DFT results

When GdZnAl (space group P63/mmc) is calculated with r²SCAN+rVV10, the unit-cell volume is 124.5 Å³, the number of formula units Z is 2 and the volume per atom is 20.75 Å³.
We ran HSE06 on In₂Al₂P₃As (space group Cmm2) and found that its unit-cell volume (16 atoms) is 376.6 Å³.
We ran PBEsol on Nb₃Mn₃GeSiB (space group P6̄) and found that its unit-cell volume is 115.1 Å³, its number of atoms in the cell is 9 and its volume per atom is 12.79 Å³.
When CSi₂Ge (space group Pmn2₁) is calculated with PBEsol, the unit-cell volume is 122.0 Å³, the number of atoms in the cell is 8 and the volume per atom is 15.25 Å³.
When zinc-blende CaTe is calculated with PET-OMat-S (machine-learned potential), the unit-cell volume is 360.0 Å³, the number of formula units Z is 4 and the volume per atom is 45.00 Å³.
We ran HSEsol on AgCuAlInTe4 (space group I-4) and found that its unit-cell volume (16 atoms) is 474.1 Å³.
We ran PBEsol on Pt₅Ni₄Ag (space group P4/mmm) and found that its unit-cell volume is 133.9 Å³ and its number of atoms in the cell is 10.
When GeSc₂Te₄ (space group I4̄m2) is calculated with PBEsol, the unit-cell volume (Z = 2) is 389.3 Å³ and the volume per atom is 27.80 Å³.
When monoclinic ScOF is calculated with r²SCAN+rVV10, the unit-cell volume is 136.1 Å³, the number of formula units Z is 4 and the volume per atom is 11.34 Å³.
We ran PET-OMat-S (machine-learned potential) on MnCrAl2B2 (space group C2/m) and found that its unit-cell volume (Z = 4) is 272.2 Å³.
We ran PET-OMAD-S (machine-learned potential) on fcc K and found that its unit-cell volume is 284.3 Å³ and its number of atoms in the cell is 4.
When Ag18Au4Cd16Zn11S10 (space group P-4m2) is calculated with r²SCAN+rVV10, the unit-cell volume (59 atoms) is 1106 Å³.